Simulation summary

The (110) surface of cubic ReO3 (space group Pm-3m) (ending in half a plane of O over ReO) was studied in DFT (r2SCAN), where its surface energy equals 0.87 J m-2. ThWO4(TeO3) (space group P21/c) (at 300 K) was studied in DFT (r2SCAN), where its κL equals 1.9 W m-1 K-1, its kL (no isotope scattering) equals 1.9 W m-1 K-1, its lattice thermal conductivity at a grain size of 100 nm equals 1.6 W m-1 K-1, its lattice thermal diffusivity αL equals 0.80 mm²/s, its volumetric heat capacity at constant volume equals 2.32 MJ/(m³ K) and its anharmonic phonon line width in % of frequency (heat-capacity-weighted average) equals 2.9. F on O's site in NaBaP3O9 (space group P212121) (site 4a at 0.01 0.06 0.93, in the growth that favours it most) was studied in r²SCAN with HSE06 band edges, where its charge-state +1 formation energy (EF at the VB maximum) equals -2.84 eV, its charge-state 0 formation energy (EF at the VB maximum) equals 2.46 eV and its charge-state -1 formation energy (EF at the VB maximum) equals 6.37 eV. Within DFT (r2SCAN), AgAuBi (space group P4/nmm) is found to have a density of electronic states at εF of 0.39 per eV per atom.